[PET-OMat-S (machine-learned potential)] In4BAs4Sb in R3m, rhombohedral: bulk modulus B0 = 49 GPa
[r²SCAN] PrAg2Si2 in I4/mmm: bulk modulus B0 = 101 GPa
[r2SCAN+rVV10] GaAlTeS in P3m1: bulk modulus B0 = 29 GPa
[r²SCAN] Sc3Pd2Ga4 in P-6, hexagonal: bulk modulus B0 = 109 GPa